A 2D slab of Cu2VS4 in P-42m (2-layer) was studied in MGGAC, where its DOS near E_F (about ±0.2 eV) equals 0.845 states/eV per atom. ordered Ga0.75Al0.25P0.25Sb0.75 in R3m (+1% isotropic strain within the (0001) plane) was studied in PBEsol, where its DOS near E_F (about ±0.2 eV) equals 0.049 states/eV per atom, its E_strain equals 1.876 meV atom⁻¹ and its average in-plane normal stress (+ tensile, − compressive) equals 1.179 GPa. CuAgSn2N2O2 in Pm was studied in PBEsol, where its DOS near E_F (about ±0.2 eV) equals 0.061 states/eV per atom. Within LDA, copper dialuminide in Immm is found to have a DOS near E_F (about ±0.2 eV) of 0.333 states/eV per atom and an average electron speed at the Fermi level of 10.84 10⁵ m/s. Within LAK, ZrCo2Sb2 in P-3m1 (external pressure of 6 GPa) is found to have a DOS near E_F (about ±0.2 eV) of 0.623 states/eV per atom. Within PBEsol, AlBr2I in P6_3/mmc is found to have a DOS near E_F (about ±0.2 eV) of 0.732 states/eV per atom. Within HSE06, ordered Cs0.5K0.5InPb in P4mm ([100]–[001] shear strain: +2.25%) (remark: doubtful) is found to have a DOS near E_F (about ±0.2 eV) of 0.105 states/eV per atom. RhZnSn in F-43m (constrained to the AgZnSn lattice) was studied in PBEsol, where its DOS near E_F (about ±0.2 eV) equals 0.571 states/eV per atom, its average electron speed at the Fermi level equals 7.476 10⁵ m/s, its ħω_p (directional average) equals 6.674 eV and its ρ × λ (directional average) equals 9.088 10⁻¹⁶ Ω m². Cu2Te2Se in C2/m (on the lattice of Ag2Te2Se) was studied in r2SCAN, where its DOS near E_F (about ±0.2 eV) equals 0.690 states/eV per atom. InBPSb in Pmm2 was studied in r2SCAN, where its DOS near E_F (about ±0.2 eV) equals 0.215 states/eV per atom. Within HSE06, Eu2AgAuAs2 in P-6m2 (+3% uniaxial strain along [1-100]) is found to have a DOS near E_F (about ±0.2 eV) of 0.021 states/eV per atom, a spin polarization around the Fermi energy of 52.69 % and a highest spin moment of any atom of 6.709 μB. Within AM05, RhNi3 in I4/mmm is found to have a DOS near E_F (about ±0.2 eV) of 1.451 states/eV per atom, an average electron speed at the Fermi level of 2.358 10⁵ m/s, a spin polarization around the Fermi energy of -34.94 % and a highest spin moment of any atom of 0.693 μB. Cu7Ag in P-6m2 (-1.5% isotropic strain within the (10-10) plane) was studied in PBEsol, where its DOS near E_F (about ±0.2 eV) equals 0.335 states/eV per atom, its E_strain equals 3.394 meV atom⁻¹ and its average in-plane normal stress (+ tensile, − compressive) equals -3.248 GPa. Pd2Se3 in R-3m was studied in r2SCAN+rVV10, where its DOS near E_F (about ±0.2 eV) equals 0.509 states/eV per atom. Within r2SCAN-L, NbAl in Cmcm is found to have a DOS near E_F (about ±0.2 eV) of 0.327 states/eV per atom and an average electron speed at the Fermi level of 4.637 10⁵ m/s. Ge7C in P-43m (-1.6% isotropic strain within the (111) plane) was studied in PBEsol, where its DOS near E_F (about ±0.2 eV) equals 0.086 states/eV per atom, its E_strain equals 6.466 meV atom⁻¹ and its average in-plane normal stress (+ tensile, − compressive) equals -3.222 GPa. Within LDA, Mg2RuGa3 in R-3m is found to have a DOS near E_F (about ±0.2 eV) of 0.375 states/eV per atom. Within LDA, CaNi4GeP2 in P4/mmm is found to have a DOS near E_F (about ±0.2 eV) of 0.607 states/eV per atom. Within HSE06, Ge3C in P3m1 is found to have a DOS near E_F (about ±0.2 eV) of 0.116 states/eV per atom. Within BLYP, Zr2GaN in P6_3/mmc (constrained to the Ti2GaN lattice) is found to have a DOS near E_F (about ±0.2 eV) of 0.259 states/eV per atom. Within MS-PBEl, WPdNi4 in F-43m is found to have a DOS near E_F (about ±0.2 eV) of 0.807 states/eV per atom. ZrNbTi2N4 in Pmm2 was studied in SCAN, where its DOS near E_F (about ±0.2 eV) equals 0.441 states/eV per atom. Within PBEsol+SOC, Co7Ga in Fm-3m is found to have a DOS near E_F (about ±0.2 eV) of 1.519 states/eV per atom, a highest spin moment of any atom of 1.614 μB and a maximum absolute local orbital moment of 0.087 μB. Within r2SCAN, La2PtAu in R3m is found to have a DOS near E_F (about ±0.2 eV) of 0.594 states/eV per atom, an average electron speed at the Fermi level of 3.619 10⁵ m/s, a ħω_p (directional average) of 3.070 eV, a basal-plane Drude plasma energy ħω_p of 3.182 eV, a free-carrier plasma energy in the c direction of 2.832 eV and a ρ × λ (directional average) of 24.75 10⁻¹⁶ Ω m².